Simulation summary

CaLi2N4NaPSr [P21] by HSE06 → net magnetic moment 0.00 μB per formula unit
antiperovskite Mn3NPd by LDA (remark: not the ground state) → net magnetic moment 7.84 μB per formula unit
YBeVO4 [P21/m] by r2SCAN → net magnetic moment 0.00 μB per formula unit
Ag2F8InNi [P2/m] by MS1 → net magnetic moment 1.00 μB per formula unit
OSbSr3 [Pm-3m] by PBE → net magnetic moment 0.00 μB per formula unit
HfIrSi [I41md] by PBE → net magnetic moment 0.00 μB per formula unit
Na2MnO2 [Immm] by r2SCAN → net magnetic moment 0.00 μB per formula unit
nickel stannate [R-3] by rev-vdW-DF2+U (remark: other calculations of this phase find no net moment) → net magnetic moment 2.0 μB per formula unit
Co2Ga2Se5 [P-3m1] by LDA (remark: another spin order may be lower) → net magnetic moment 1.11 μB per formula unit
As4CuFe3K [P2] by r²SCAN+rVV10 (remark: the magnetic order is undecided) → net magnetic moment 3.20 μB per formula unit
Fe3Ni2Pt4 [C2/m] by PBEsol → net magnetic moment 11.17 μB per formula unit
F6LiRbRh [P312] by HLE16 → net magnetic moment 1.00 μB per formula unit
Dy2Pt2O7 [Fd-3m] by PBE0 (remark: 4f moments left out) → net magnetic moment 0.00 μB per formula unit
FeGeSi [Fmmm] by TPSS → net magnetic moment 0.00 μB per formula unit
Cl7HNSi [P1] by r²SCAN+D4 → net magnetic moment 0.00 μB per formula unit
CuGeISe [P3m1] by r²SCAN+rVV10 → net magnetic moment 0.00 μB per formula unit
CCoMg [P3m1] by r2SCAN (remark: the magnetic order is undecided) → net magnetic moment 1.61 μB per formula unit
TiCo3 [I4/mmm] by r2SCAN (remark: doubtful) → net magnetic moment 3.11 μB per formula unit
AlMn3V2 [Cmmm] by r2SCAN → net magnetic moment 4.05 μB per formula unit
N3NbSr2 [C2/c] by r²SCAN+rVV10 → net magnetic moment 0.00 μB per formula unit
W16O43Cl10 [P2] by r2SCAN → net magnetic moment 0.00 μB per formula unit
I4S8SeV4 [P4/nmm] by r²SCAN+rVV10 → net magnetic moment 0.00 μB per formula unit
EuNaS2 [R-3m] by HSE12s → net magnetic moment 6.0 μB per formula unit
As7Co4NaZr6 [P3m1] by r2SCAN → net magnetic moment 0.00 μB per formula unit